composition & method & cell volume V [Å³] \\
\hline
Sn (cubic, Fd-3m, 8 atoms per cell) & experiment & 275 \\
PbWO4 (scheelite, I41/a, Z = 4) & experiment & 357 \\